Simulation summary

Within r2SCAN+rVV10, HfRuTe (110) in F$\bar{4}$3m, no. 216 is found to have a VBM depth below vacuum of 3.91 eV.
Within BLYP, Ru$_{3}$Ga$_{2}$Al (010) in Cmmm, no. 65 (thickness t = 19.0 Å) is found to have an electron work function of 4.13 eV.
Within r2SCAN with the coupling to phonons, Nb$_{4}$SnC$_{2}$ in Cmcm, no. 63 is found to have a Sommerfeld constant γ from r2SCAN of 15.33 mJ/(mol K²).
Within DFT (r2SCAN), Ba$_{2}$Zn$_{2}$Al in C2/m, no. 12 is found to have an interband imaginary permittivity ε″ at 3 eV of 8.9 and an interband imaginary permittivity ε″ at 5 eV of 3.8.
Within DFT-PBEsol, ScZr$_{3}$N$_{4}$ in Cmmm, no. 65 is found to have a cell volume per atom of 11.6 A^3/atom.
Within MACE-MPA-0 (machine-learned potential), Ni2MnSb in Pm-3m (-3.6% biaxial strain in the (001) plane) is found to have a strain energy of 11.68 meV atom⁻¹ and a mean biaxial stress (tension positive) of -3.615 GPa.
Within r2SCAN+rVV10, Ba$_{4}$RhAuZn$_{2}$ in P$\bar{6}$m2, no. 187 is found to have a V$_{zz}$ at the Rh nucleus of 7.14 ×10²¹ V/m² and an EFG asymmetry parameter η at the Rh site of 0.00.
Within r2SCAN+rVV10, Rb$_{2}$H$_{2}$Te in C2/c, no. 15 is found to have an effective hole mass along a direction 2° from the a axis of 5.4 m₀, a hole effective mass along the b axis of 6.2 m₀ and a m$_{h}$* (2° from c*) of 8.4 m₀.